TaNiIr in P6₃/mmc, #194
functional: DFT-r2SCAN
permittivity at 633 nm (ε1): 7.3
permittivity at 633 nm (ε2): 18

BaAuP in Cmcm
functional: r2SCAN+rVV10
permittivity at 633 nm (ε1): 12
permittivity at 633 nm (ε2): 8.3